First-principles data

| crystal | symmetry | case | method | Sommerfeld constant [mJ/(mol K²)] |
|---|---|---|---|---|
| Ta3NbW2Zn2 | I4mm | - | PBEsol+DMFT | 6.384 |
| trigonal Co<sub>2</sub>SiGe<sub>2</sub> | #164 | - | PBEsol+DMFT | 6.770 |
| monoclinic Ni<sub>3</sub>Au | #12 | - | PBEsol+DMFT | 85.00 |
| trigonal Ti<sub>6</sub>Al<sub>2</sub>O(0001) slab | #164 | 9.3 Å film | PBEsol+DMFT | 58.023 |
| hexagonal CoWP<sub>2</sub> | #194 | - | PBEsol+DMFT | 5.852 |
| CoPd | Pm-3m | on the lattice of CoNi | PBEsol+DMFT | 42.90 |
| cubic Ta<sub>15</sub>Ru | #221 | at 10 GPa | PBEsol+DMFT | 43.55 |
| CoAgRu6 | P2/m | - | PBEsol+DMFT | 39.832 |